HSE06 hybrid DFT gives monoclinic MoP₂ (molybdenum diphosphide) in C2/m a volume of the unit cell of 171.3 Å³ and a number of atoms in the cell of 12. r2SCAN meta-GGA gives orthorhombic TaFeNi₂ in Amm2 a cell volume (16 atoms) of 196.1 Å³. GGA-PBEsol gives Fe4Pd4Ni in I4/mmm a unit cell volume of 232.2 Å³ and a number of formula units Z of 2. GGA-PBEsol gives monoclinic Cd₃Zn₃Te₂S₂Se₂ in Cm a unit cell volume of 618.5 Å³, a number of formula units Z of 2 and a volume per atom of 25.77 Å³. GGA-PBE gives defect chalcopyrite cadmium indium telluride a unit cell volume (Z = 2) of 521.3 Å³. r2SCAN meta-GGA gives rhombohedral Ba₂BN₂H in R3̄m a unit-cell volume (hexagonal axes) of 397.5 Å³ and a number of atoms in the cell of 18. HSE06 hybrid DFT gives rhombohedral CdPbO₃ in R3̄ a cell volume V (hexagonal axes, 30 atoms) of 417.5 Å³. r2SCAN meta-GGA predicts that orthorhombic ScNiC₂ in Amm2 has a unit cell volume of 84.64 Å³ and a number of atoms in the cell of 8. PET-OMAD-S (machine-learned potential) gives orthorhombic InGa₂N₃ in Cmc2₁ a unit cell volume of 303.5 Å³ and a number of atoms in the cell of 24. LAK predicts that monoclinic KH₂PO₃S in Cm has a unit cell volume (16 atoms) of 224.9 Å³. r2SCAN meta-GGA predicts that hexagonal ZnO (zinc oxide) in P6₃mc has a unit cell volume of 235.9 Å³ and a number of formula units Z of 10. GGA-PBE predicts that Cs4HfSnCl12 in R-3m has a cell volume V (hexagonal axes) of 1840 Å³ and a number of formula units Z of 3. GGA-PBEsol gives hexagonal LaAg₃Zn₂ in P6₃/mmc a unit cell volume (12 atoms) of 234.6 Å³ and a volume per atom of 19.55 Å³. PET-OMat-S (machine-learned potential) gives orthorhombic Pd₂CdAl₃ in Fmm2 a volume of the conventional unit cell (Z = 4) of 418.1 Å³ and a volume per atom of 17.42 Å³. r2SCAN meta-GGA gives orthorhombic CaMgAg₂Zn in F222 a cell volume (Z = 4) of 430.2 Å³. PET-OMat-S+D3(BJ) (machine-learned potential) predicts that gamma-InSe in R3m has a unit-cell volume (hexagonal axes) of 351.5 Å³ and a number of formula units Z of 6.